formula	symmetry	system	theory	remark	result
intermetallic ScPd14In	P4/mmm, no. 123	-	r2SCAN meta-GGA	-	ε1 at 633 nm -9.9; Im(ε) at 633 nm 19
iron nickel rhodium nitride (FeNi2RhN)	P4/mmm, no. 123	-	r2SCAN meta-GGA	-	ε1 at 633 nm -1.8; Im(ε) at 633 nm 18
AgVO3·H2O	Pnma	-	r²SCAN+rVV10	-	stiffness coefficient c11 27.0 GPa; stiffness coefficient c12 30.2 GPa; stiffness coefficient c13 11.1 GPa; stiffness coefficient c22 122 GPa; stiffness coefficient c23 20.2 GPa; stiffness coefficient c33 47.9 GPa
molybdenum tin oxide (MoSnO4)	P2_13, no. 198	+1.5% biaxial strain in the (001) plane	HSE06 hybrid DFT	-	computed Eg^dir 3.992 eV
P4/nmm ZrSiSe(001) on P-6m2 WC(10-10)	-	-	r²SCAN+rVV10	-	work of interfacial separation 0.488 J m-2; shortest interatomic distance across the interface 2.75 angstrom; Φ(ZrSiSe) − Φ(WC) -0.555 eV
PdGe2Te4	R-3m, no. 166	-	r²SCAN+rVV10	-	Pd-site Vzz 2.52 ×10²¹ V/m²; EFG asymmetry (Pd) 0.00; Pd quadrupolar coupling magnitude 40.2 MHz; max. NQR freq. (Pd) 12.1 MHz; Ge-site Vzz -2.48 ×10²¹ V/m²; EFG asymmetry (Ge) 0.00
Li5PtO4	P-1	-	r2SCAN meta-GGA	-	m*h (7° off [10−1]) 2.4 m₀; m*h (22° off [101]) 3.8 m₀; hole effective mass mh* at 10° from the b* axis 7.0 m₀
intermetallic Ti3Mn2Rh	P4/mmm, no. 123	-	r2SCAN meta-GGA	-	minimum Ti–Mn interatomic distance 2.55 angstrom; minimum Ti–Rh interatomic distance 2.67 angstrom
MoN2F5	Immm, no. 71	-	r²SCAN+U+rVV10	-	largest spin magnetic moment in an atom-centered sphere 0.50 Bohr magnetons
NaCePo2	R-3m, no. 166	-	HSE06 hybrid DFT	-	computed energy band gap 1.81 eV
RuWNiCuAl4	Fmm2	-	BLYP	doubtful: it includes the strain energy of another functional's geometry	E_f -0.35 eV/atom
silver manganese lead telluride (Ag2MnPbTe4)	I-42m, no. 121	-	HSE06 hybrid DFT	-	electronic density of states near the Fermi level (within about 0.2 eV) 0.061 states/eV per atom; degree of spin polarisation around EF 21.80 %; largest on-site spin moment 4.633 Bohr magnetons
MgFe2Ti2Sn(PO4)6	R3, no. 146	-	r²SCAN+U	-	total magnetic moment per atom 0.00 μB per atom
intermetallic CaCu4Al	Cmmm, no. 65	-	r2SCAN meta-GGA	-	intraband plasma frequency Ωp 6.9 eV; root-mean-square Fermi velocity 0.78 ×10⁶ m/s; electron–phonon coupling-weighted log-average phonon energy ħω_log 16 meV; ħω̄_2 20 meV; electron-phonon coupling constant λ times mean square phonon energy 140 meV²; λ-weighted median phonon energy 16 meV
Sr2NH	Fd-3m	-	r2SCAN meta-GGA	-	⟨q_Bader⟩(Sr) 1.39 e; ⟨q_Bader⟩(N) -1.99 e; ⟨q_Bader⟩(H) -0.80 e
NaSrAmWO6	Cm, no. 8	-	r²SCAN shifted to the HSE06 gap	-	n∞ 2.00; clamped-ion dielectric permittivity ε(∞) 4.00; real refractive index (589 nm) 2.05; birefringence Δn at long wavelengths 0.045; Δn at 589 nm 0.053; Abbe's number 23